formula, space group, case, functional, remark, result
Ba₂CaF₆, "Immm, no. 71", -, r2SCAN meta-GGA, -, average phonon frequency of the Ba atoms 113 1/cm; average phonon frequency of the Ca atoms 191 1/cm; average phonon frequency of the F atoms 230 1/cm
KCa4(BO3)3, Ama2, holes, HSE06+SOC, "The holes are so heavy that they may hop rather than move in bands, which the calculation assumes", absolute Seebeck coefficient S(T = 900 K) at doping level N = 1e+18 cm⁻³ 766 μV K⁻¹; absolute Seebeck coefficient S(T = 900 K) at doping level N = 1e+19 cm⁻³ 567 μV K⁻¹; absolute Seebeck coefficient S(T = 900 K) at doping level N = 1e+20 cm⁻³ 368 μV K⁻¹; absolute Seebeck coefficient S(T = 900 K) at doping level N = 1e+21 cm⁻³ 166 μV K⁻¹
Mg₄PdSn₂, "Cmmm, no. 65", -, r2SCAN meta-GGA, -, CIE 1976 lightness 80; a* value -1; CIELAB b* -4; CIELAB chroma C* 4
FrEuMnSe₃, "Cmcm, no. 63", -, r²SCAN+rVV10, -, volume per atom 32.4 Å³/atom
BaB2Se6, Cmce, "Cl on Se's site, site 16g at 0.21 0.19 0.59", HSE06 hybrid DFT, -, trap level Et − Ev (1+/0) 1.02 eV; trap depth Ec − Et (1+/0) 1.70 eV; trap level Et − Ev (0/1-) 1.04 eV; trap depth Ec − Et (0/1-) 1.67 eV
Cs₃Bi (cesium bismuthide), "Fm-3m, no. 225", -, r²SCAN+SOC, -, valence-band spin splitting 0.00 meV; valence-band spin-splitting coefficient α 0.00 eV Å; conduction-band spin splitting Δc 0.00 meV; conduction-band spin-splitting coefficient α 0.00 eV Å
Zn₄AlGaO₇, "P6₃/mmc, no. 194", "(0001)-plane biaxial strain: +3%, cell clamped out of plane", DFT (PBEsol), -, calculated bandgap 1.09 eV
Gd₃BiO₇, "Cmcm, no. 63", -, HSE06 hybrid DFT, -, calculated bandgap 2.71 eV